{"formula": "In1 O6 V2", "sg": "#2", "case": "T = 300 K", "xc": "r2SCAN+U", "lattice thermal conductivity along the a axis [W m-1 K-1]": 4.9, "lattice thermal conductivity κl in the b direction [W m-1 K-1]": 3.9, "κL,c [W m-1 K-1]": 5.8}
{"formula": "La2 O6 S1", "sg": "#15", "case": "T = 600 K", "xc": "r2SCAN", "κ_lat [W m-1 K-1]": 1.9, "κL (isotopically pure) [W m-1 K-1]": 1.9, "phonon thermal conductivity κph in grains of size 100 nm [W m-1 K-1]": 1.7, "thermal diffusivity of the lattice [mm²/s]": 0.69, "constant-volume heat capacity [MJ/(m³ K)]": 2.69, "heat-capacity-weighted phonon–phonon linewidth in per cent of frequency": 5.4}
{"formula": "Sr3CdIrO6", "sg": "R-3c", "case": "at 600 K", "xc": "r2SCAN", "lattice thermal conductivity along the a axis [W m-1 K-1]": 1.9, "lattice thermal conductivity κl in the b direction [W m-1 K-1]": 1.9, "κL,c [W m-1 K-1]": 2.8}
{"formula": "Ca1 In2 S4", "sg": "#66", "case": "T = 300 K", "xc": "r2SCAN", "κ_lat [W m-1 K-1]": 1.5, "κL (isotopically pure) [W m-1 K-1]": 1.5, "phonon thermal conductivity κph in grains of size 100 nm [W m-1 K-1]": 1.2, "thermal diffusivity of the lattice [mm²/s]": 0.96, "constant-volume heat capacity [MJ/(m³ K)]": 1.56, "heat-capacity-weighted phonon–phonon linewidth in per cent of frequency": 3.6}
{"formula": "SrAlH5", "sg": "Pbcm", "case": "at 300 K", "xc": "r2SCAN", "lattice thermal conductivity along the a axis [W m-1 K-1]": 3.2, "lattice thermal conductivity κl in the b direction [W m-1 K-1]": 4.8, "κL,c [W m-1 K-1]": 5.9}
{"formula": "Lu6 O12 W1", "sg": "#148", "case": "T = 600 K", "xc": "r2SCAN", "κ_lat [W m-1 K-1]": 2.2, "κL (isotopically pure) [W m-1 K-1]": 2.2, "phonon thermal conductivity κph in grains of size 100 nm [W m-1 K-1]": 1.9, "thermal diffusivity of the lattice [mm²/s]": 0.74, "constant-volume heat capacity [MJ/(m³ K)]": 3.03, "heat-capacity-weighted phonon–phonon linewidth in per cent of frequency": 5.6}
{"formula": "InPO4·2H2O", "sg": "P21/c", "case": "at 300 K", "xc": "r2SCAN", "κL,c [W m-1 K-1]": 2.0}
{"formula": "As4 Ba3 P2 Sr3", "sg": "#189", "case": "T = 300 K", "xc": "r2SCAN+rVV10", "lattice thermal conductivity along the a axis [W m-1 K-1]": 2.6, "lattice thermal conductivity κl in the b direction [W m-1 K-1]": 2.6, "κL,c [W m-1 K-1]": 2.9}
{"formula": "BaCo4Sb2O12", "sg": "I4/m", "case": "at 300 K", "xc": "r2SCAN+U", "lattice thermal conductivity along the a axis [W m-1 K-1]": 8.6, "lattice thermal conductivity κl in the b direction [W m-1 K-1]": 8.6, "κL,c [W m-1 K-1]": 17}
{"formula": "CrP2S6", "sg": "R3", "case": "at 600 K", "xc": "r2SCAN+rVV10", "remark": "metallic, and in good metals electrons carry most of the heat; the lattice part leaves out scattering by electrons, so may be too high", "κ_lat [W m-1 K-1]": 3.9, "κL (isotopically pure) [W m-1 K-1]": 3.9, "phonon thermal conductivity κph in grains of size 100 nm [W m-1 K-1]": 2.8, "thermal diffusivity of the lattice [mm²/s]": 2.0, "constant-volume heat capacity [MJ/(m³ K)]": 1.91, "heat-capacity-weighted phonon–phonon linewidth in per cent of frequency": 2.2}
{"formula": "Co5 Mn1 Se8", "sg": "#216", "case": "T = 300 K", "xc": "r2SCAN", "κ_lat [W m-1 K-1]": 12, "κL (isotopically pure) [W m-1 K-1]": 13, "phonon thermal conductivity κph in grains of size 100 nm [W m-1 K-1]": 6.3, "thermal diffusivity of the lattice [mm²/s]": 5.8, "constant-volume heat capacity [MJ/(m³ K)]": 2.09, "heat-capacity-weighted phonon–phonon linewidth in per cent of frequency": 0.46}
{"formula": "As2 Ca2 Sr1", "sg": "#164", "case": "T = 300 K", "xc": "r2SCAN+rVV10", "lattice thermal conductivity along the a axis [W m-1 K-1]": 3.5, "lattice thermal conductivity κl in the b direction [W m-1 K-1]": 3.5, "κL,c [W m-1 K-1]": 4.0}
{"formula": "Zr9S2", "sg": "I41/amd", "case": "at 600 K", "xc": "r2SCAN", "remark": "metallic, and in good metals electrons carry most of the heat; the lattice part leaves out scattering by electrons, so may be too high", "lattice thermal conductivity along the a axis [W m-1 K-1]": 2.4, "lattice thermal conductivity κl in the b direction [W m-1 K-1]": 2.4, "κL,c [W m-1 K-1]": 2.1}
{"formula": "orthorhombic LaGaO3", "sg": "#62", "case": "T = 300 K", "xc": "r2SCAN", "κ_lat [W m-1 K-1]": 4.8, "κL (isotopically pure) [W m-1 K-1]": 4.8, "phonon thermal conductivity κph in grains of size 100 nm [W m-1 K-1]": 3.5, "thermal diffusivity of the lattice [mm²/s]": 1.7, "constant-volume heat capacity [MJ/(m³ K)]": 2.84, "heat-capacity-weighted phonon–phonon linewidth in per cent of frequency": 3.0}
{"formula": "PtSnSe4", "sg": "P2/m", "case": "at 600 K", "xc": "r2SCAN+rVV10", "lattice thermal conductivity along the a axis [W m-1 K-1]": 8.7, "lattice thermal conductivity κl in the b direction [W m-1 K-1]": 10, "κL,c [W m-1 K-1]": 0.71}
{"formula": "skippenite (Bi2TeSe2)", "sg": "R-3m", "case": "at 300 K", "xc": "r2SCAN+rVV10", "lattice thermal conductivity along the a axis [W m-1 K-1]": 2.2, "lattice thermal conductivity κl in the b direction [W m-1 K-1]": 2.2, "κL,c [W m-1 K-1]": 0.78, "measured": "thermal conductivity 1.45 W/(m K) (n-type, conductivity 8.3e4 S/m)"}
{"formula": "F1 Nd1 Te1", "sg": "#129", "case": "T = 300 K", "xc": "r2SCAN", "κ_lat [W m-1 K-1]": 2.6, "κL (isotopically pure) [W m-1 K-1]": 2.6, "phonon thermal conductivity κph in grains of size 100 nm [W m-1 K-1]": 2.1, "thermal diffusivity of the lattice [mm²/s]": 1.5, "constant-volume heat capacity [MJ/(m³ K)]": 1.76, "heat-capacity-weighted phonon–phonon linewidth in per cent of frequency": 4.4}
{"formula": "La1 S3 Sc1", "sg": "#62", "case": "T = 600 K", "xc": "r2SCAN", "κ_lat [W m-1 K-1]": 1.3, "κL (isotopically pure) [W m-1 K-1]": 1.4, "phonon thermal conductivity κph in grains of size 100 nm [W m-1 K-1]": 1.2, "thermal diffusivity of the lattice [mm²/s]": 0.76, "constant-volume heat capacity [MJ/(m³ K)]": 1.77, "heat-capacity-weighted phonon–phonon linewidth in per cent of frequency": 4.8}
{"formula": "orthorhombic Sm2TiO5", "case": "T = 600 K", "xc": "r2SCAN", "κ_lat [W m-1 K-1]": 3.6, "κL (isotopically pure) [W m-1 K-1]": 3.6, "phonon thermal conductivity κph in grains of size 100 nm [W m-1 K-1]": 2.6, "thermal diffusivity of the lattice [mm²/s]": 1.3, "constant-volume heat capacity [MJ/(m³ K)]": 2.71, "heat-capacity-weighted phonon–phonon linewidth in per cent of frequency": 4.8}
{"formula": "Ge1 P4 Si1 Zn2", "sg": "#82", "case": "T = 300 K", "xc": "r2SCAN", "lattice thermal conductivity along the a axis [W m-1 K-1]": 31, "lattice thermal conductivity κl in the b direction [W m-1 K-1]": 31, "κL,c [W m-1 K-1]": 29}
{"formula": "Sr2CaMoO6", "sg": "P21/c", "case": "at 300 K", "xc": "r2SCAN", "κ_lat [W m-1 K-1]": 2.3, "κL (isotopically pure) [W m-1 K-1]": 2.3, "phonon thermal conductivity κph in grains of size 100 nm [W m-1 K-1]": 1.8, "thermal diffusivity of the lattice [mm²/s]": 0.95, "constant-volume heat capacity [MJ/(m³ K)]": 2.42, "heat-capacity-weighted phonon–phonon linewidth in per cent of frequency": 3.9}
{"formula": "Cd3SeS2", "sg": "Fdd2", "case": "at 300 K", "xc": "r2SCAN+rVV10", "κ_lat [W m-1 K-1]": 4.2, "κL (isotopically pure) [W m-1 K-1]": 4.3, "phonon thermal conductivity κph in grains of size 100 nm [W m-1 K-1]": 2.2, "thermal diffusivity of the lattice [mm²/s]": 2.8, "constant-volume heat capacity [MJ/(m³ K)]": 1.49, "heat-capacity-weighted phonon–phonon linewidth in per cent of frequency": 1.8}
{"formula": "ordered Hg0.5Zn0.5Te", "sg": "#31", "case": "T = 300 K", "xc": "r2SCAN+rVV10", "lattice thermal conductivity along the a axis [W m-1 K-1]": 1.3, "lattice thermal conductivity κl in the b direction [W m-1 K-1]": 0.82, "κL,c [W m-1 K-1]": 1.1}
{"formula": "Bi1 K1 S2", "sg": "#166", "case": "T = 300 K", "xc": "r2SCAN+rVV10", "lattice thermal conductivity along the a axis [W m-1 K-1]": 2.4, "lattice thermal conductivity κl in the b direction [W m-1 K-1]": 2.4, "κL,c [W m-1 K-1]": 1.5}